DFT results

We ran PBEsol on Ir₂Au (I4/mmm) and found that its lowest optical phonon at the zone centre (negative if imaginary) is 82.15 cm⁻¹, its resistivity from phonons at 300 K (in the basal plane) is 13.54 μΩ cm, its resistivity from phonons at 300 K (along c) is 12.95 μΩ cm, its electron-phonon coupling constant λ is 0.442 and its electrons' mean free path at 300 K is 6.271 nm.
When Ba₂CoGa (R3m) (+0.5% [112̄0] uniaxial strain) is calculated with PBEsol, the lowest optical phonon at the zone centre (negative if imaginary) is 35.40 cm⁻¹.